formula	symmetry	system	theory	remark	ΔH_f [eV per atom]
La2PtZn	P21/m	-	DFT-r2SCAN	-	-0.79
tetragonal RhPdIn₂	P4/mmm	relaxed from P4/mmm polymorph 1	LAK	doubtful: it includes the strain energy of another functional's geometry	-0.46
cubic Ba₄AsS₃	Pm3̄m	-	rMS-RPBEl	-	-1.77
NaInPo2	I4/mcm	-	r2SCAN+rVV10	-	-0.56